DFT results

With DFT (r2SCAN), we obtain for In3Al5O12 in Ia-3d a unit cell volume of 1658 Å³ and a number of formula units Z of 8.
With PBE+U, we obtain for Mn5Ni3O12 in Im-3 a unit cell volume (Z = 2) of 388.8 Å³.
With DFT-PBEsol, we obtain for La6TiNbBi10 in P-31m a unit cell volume of 515.4 Å³ and a number of formula units Z of 1.
Calculations on Cr4InGaN2 in P-6m2 with DFT (r2SCAN) yield a unit cell volume (8 atoms) of 100.1 Å³.